Calculated properties

We ran r²SCAN on rhombohedral AlPt$_{2}$Ba (R$\bar{3}$m, rhombohedral) and found that its permittivity at 633 nm (ε1) is -4.8 and its permittivity at 633 nm (ε2) is 14. We ran r²SCAN+rVV10 with HSE06 band edges on the point defect Cd$_\text{i}$ in orthorhombic CdMgTe$_{2}$ (Pmn2$_{1}$, orthorhombic) (remark: further charges may be stable) and found that its transition level above valence band (+2/+1) is 0.91 eV, its transition level below conduction band (+2/+1) is 1.44 eV, its transition level above valence band (+1/0) is 1.34 eV and its transition level below conduction band (+1/0) is 1.01 eV. We ran r²SCAN on NaZnAs (P4/nmm) and found that its electron Frohlich coupling is 0.654, its electron polaron binding is 17 meV, its electron polaron mass is 0.28 m_e, its hole Frohlich coupling is 0.853, its hole polaron binding is 22 meV and its hole polaron mass is 0.42 m_e. We ran r²SCAN on SrPdInGa (R3m) and found that its reflectance (450 nm) is 32 %, its reflectance (550 nm) is 56 %, its reflectance (633 nm) is 58 % and its reflectance (650 nm) is 60 %. When monoclinic Mn$_{2}$Ca$_{2}$C$_{2}$N (C2/m, monoclinic) is calculated with r²SCAN, the electrons per atom (filled shells, Mn 3d) is 5.6, the band centre from the Fermi level (filled shells, Mn 3d) is -3.06 eV, the electrons per atom (filled shells, C 2p) is 3.6, the band centre from the Fermi level (filled shells, C 2p) is -3.71 eV, the electrons per atom (filled shells, N 2p) is 4.5 and the band centre from the Fermi level (filled shells, N 2p) is -4.41 eV. We ran HSE on trigonal CaSr$_{2}$Te$_{3}$ (P$\bar{3}$m1, trigonal) and found that its calculated least direct gap is 3.31 eV, its calculated band gap with spin-orbit coupling is 2.07 eV and its calculated least direct gap with spin-orbit coupling is 3.06 eV. We ran r²SCAN on A-site-ordered perovskite V$_{4}$Cu$_{3}$NaO$_{12}$ and found that its plasma frequency is 2.23 eV, its rms Fermi velocity is 2.79 ×10⁵ m/s, its resistivity times mean free path is 30.1 ×10⁻¹⁶ Ω m² and its spin polarisation of current is 100 %. We ran r²SCAN on the (110) surface plane of tetragonal NbTiC$_{2}$ (P4/mmm, tetragonal) (film thickness 4.4 Å) and found that its density of states within about 0.2 eV of the Fermi level is 0.342 states/eV per atom. We ran PBEsol+DMFT on orthorhombic CuV$_{2}$S$_{4}$ (Imm2, orthorhombic) and found that its largest lasting moment of a d shell in the paramagnet is 0.485 μB, its largest instantaneous moment of a d shell is 1.851 μB and its mass enhancement of the quasiparticles is 1.558. When tetragonal In$_{8}$MgLa$_{2}$ (P4/mmm, tetragonal) is calculated with anisotropic Eliashberg theory in r²SCAN, the superconducting temperature by anisotropic Eliashberg theory in r2SCAN, with any correction for spin-orbit coupling is 1.4 K. When cubic Ga$_{2}$RhLi (Fm$\bar{3}$m, cubic) is calculated with HSE, the density of states within about 0.4 eV of the Fermi level is 0.305 states/eV per atom. When a random solid solution of Ge(Se$_{1-x}$S$_{x}$)$_{2}$ (x = 0.896) (Fdd2, orthorhombic) is calculated with HSE, the calculated band gap is 3.2 eV. When Cd on Hg's site in HgCdTe2 (P3m1) (in the growth that favours it most) is calculated with r²SCAN+rVV10 with HSE06 band edges, the formation energy with Fermi level at valence band top (charge +2) is 0.99 eV and the formation energy with Fermi level at valence band top (charge 0) is 0.00 eV. We ran r²SCAN on calcium-magnesium metallic glass (70 at.% Ca and 30 at.% Mg) (remark: a learned potential made the glass) and found that its harmonic heat capacity (100 K) is 0.532 J/(g K), its harmonic heat capacity (150 K) is 0.617 J/(g K), its harmonic heat capacity (200 K) is 0.653 J/(g K), its harmonic heat capacity (250 K) is 0.671 J/(g K), its harmonic heat capacity (300 K) is 0.682 J/(g K) and its harmonic heat capacity (400 K) is 0.692 J/(g K). When BiAlTeO6 (P312) is calculated with r²SCAN, the powder d is 2.31 pm/V, the largest d with pump and harmonic polarised alike is 3.34 pm/V and the Miller ratio is 0.057 pm/V. When the point defect Li$_\text{Mg}$ in cubic perovskite MgKF$_{3}$ is calculated with r²SCAN with HSE06 band edges (remark: further charges may be stable), the unpaired electrons (charge 0) is 1 and the unpaired electrons (charge -1) is 0.00.